Simulation summary

1. Cr(NH3)4ICl2 (C2/m): r²SCAN+U+rVV10 electron band mass 19.00 m_0
2. α-Cu2P2O7, interchange of one O atom and one P atom, charge: 0: r2SCAN (remark: ends as another defect, in which an exchanged atom lies far from the site that it was given) antisite pair formation energy (nearby sites) 10.91 eV
3. Ge3Sb2Se2Te4 (Cm, monoclinic), neutral Te(Ge) (site 2 of 3), 33-atom cell, from the pure elements: r²SCAN+rVV10 formation enthalpy 0.72 eV
4. BaPtSi3 (I4mm): r2SCAN plasma frequency ω_p 4.7 eV, Fermi velocity v_F (rms) 0.71 ×10⁶ m/s, spin-summed Fermi-level DOS 0.33 per eV per atom, λ 0.52, transport EPC parameter 0.51, λ_tr-weighted median phonon energy 24 meV [lab value: electron–phonon coupling constant = 0.5 (BaNiSn3 type)]
5. P63/m Si3N4(10-10) on Fdd2 Au2O3(110): r²SCAN+rVV10 with HSE06 band edges VBO (Si3N4 relative to Au2O3) 0.33 eV, CBO (Si3N4 relative to Au2O3) 3.62 eV
6. ordered SrSn1.5Ge0.5 (Pmm2, orthorhombic): r2SCAN nearest-neighbour Sn–Ge distance 2.73 angstrom, closest Sn–Sn contact distance 2.84 angstrom, nearest-neighbour Sr–Ge distance 3.44 angstrom, nearest-neighbour Sr–Sn distance 3.55 angstrom
7. PtSrGe3 (I4mm, tetragonal): r2SCAN mean atomic volume 20.6 Å³/atom
8. Ga3Cu12Ni (P63/mmc, hexagonal): r²SCAN-L calculated band gap 0.00 eV
9. LiYC (F-43m): HSE06 electron band mass 1.20 m_0
10. Pr6SiN4 (Cmcm): r2SCAN bulk elastic modulus 98 GPa
11. Rh2Zr6Sc (C2/m, monoclinic): r2SCAN intensity reflection coefficient at 450 nm 53 %, intensity reflection coefficient at 550 nm 57 %, intensity reflection coefficient at 633 nm 59 %, intensity reflection coefficient at 650 nm 60 %
12. Ga5NiPdSr (Imm2, orthorhombic): LDA D(E) averaged from about 0.2 eV below to about 0.2 eV above E_F 0.300 states/eV per atom
13. GdTmCu2O4 (P-3m1): r2SCAN total magnetic moment without the Tm 4f contribution 0.00 μB per formula unit
14. Ir2SrGeSi (I4mm, tetragonal): r2SCAN CIE L* 70, CIE a* -1, CIE 1976 b* coordinate 6, CIELAB chroma C* 6
15. MgNa4Si2Se6 (C2, monoclinic), -1% uniaxial strain along [100]: PET-OMat-S (machine-learned potential) mean atomic volume 24.2 Å³/atom
16. InTa2 (P4/nmm, tetragonal): r²SCAN+rVV10 mean atomic volume 19.4 Å³/atom
17. AlTi2C (R-3m, rhombohedral): r2SCAN ρ (I ∥ a) at 300 K 11 μΩ·cm, ρ (I ∥ c) at 300 K 51 μΩ·cm [lab value: AlTi2C (P63/mmc): resistivity = 22.7 μΩ cm (ceramic), resistivity = 39 μΩ cm (300 K)]
18. Ti4CaO8 (C2/m, monoclinic): r²SCAN+U shifted to the HSE06 gap real part of the refractive index at 589 nm with the electric field 22° off the a axis 2.18, n(589 nm) at 53° from c 1.95, refractive index at 589 nm for light polarized along b 2.40
19. PbYPuO6 (P-31c): r²SCAN+U occupation n_6s per Pb atom 1.8, occupied Pb 6s band centre relative to the VBM -5.40 eV, occupation n_6p per Pb atom 0.8, occupied Pb 6p band centre relative to the VBM -3.25 eV, occupation n_4d per Y atom 1.1, occupied Y 4d band centre relative to the VBM -2.75 eV
20. ordered YGa0.2Al0.8(110) slab (P4/mmm, tetragonal), 5.0 Å film: HSE12s calculated band gap 0.00 eV
21. Ru8Ba7O24(210) slab (Pm-3m, cubic): r2SCAN surface formation energy 1.18 J/m²
22. Bi2Pt(001) slab (Pbca, orthorhombic), Bi termination above Pt: r²SCAN+rVV10 E_vac − E_F 4.50 eV
23. ZrP2O7 (Pnnm, orthorhombic), Mn(Zr): HSE06 (remark: further charges may be stable; The perfect crystal gains by a distortion that a defect or a carrier set off in another calculation, so it is probably unstable at 0 K, and these numbers are for the undistorted form) ε(0/−) − E_v 1.49 eV, E_c − ε(0/−) 4.58 eV, ε(−/2−) − E_v 3.14 eV, E_c − ε(−/2−) 2.93 eV
24. C8H32Mg2N2O24 (P-1, triclinic): r²SCAN+rVV10 shifted to the HSE06 gap n_∞ 1.56, ε_inf 2.43, 589 nm refractive index 1.58, long-wavelength birefringence 0.108, birefringence Δn at 589 nm 0.121, Abbe number V_d 35
25. Cs2UI4Cl2 (C2/m): r²SCAN+U U magnetic moment 1.90 μB, Cl magnetic moment -0.04 μB
26. LiSrPO4 (P61): r2SCAN (remark: without LO-TO splitting) highest optical phonon frequency at Γ 1113 cm-1
27. In3Zr2Mg (Cmmm, orthorhombic): r2SCAN shear modulus G 53.5 GPa, Young's modulus 133 GPa, Poisson's ratio 0.24, calculated density 7.01 g/cm3, B 86.3 GPa, universal anisotropy index A^U 0.42
28. Cr2Ta(10-11) slab (P63/mmc, hexagonal), TaCr termination above Cr and, on the other side, Ta termination above 2 Cr: r2SCAN averaged surface energy E_surf 3.65 J/m², mean direction-averaged surface stress (tensile positive) 3.0 N/m
29. Ni2ZrSc (Fm-3m, cubic): TM (remark: doubtful: it includes the strain energy of another functional's geometry) heat of formation -0.38 eV/atom
30. CaGe2 (P-3m1, trigonal): r2SCAN D(E) averaged from about 0.4 eV below to about 0.4 eV above E_F 0.202 states/eV per atom
31. MoIn2O6 (I-42m, tetragonal): PET-OMAD-S (machine-learned potential) bulk elastic modulus 141 GPa
32. Pr7Pt3 (P63mc): r2SCAN heat of formation -0.79 eV/atom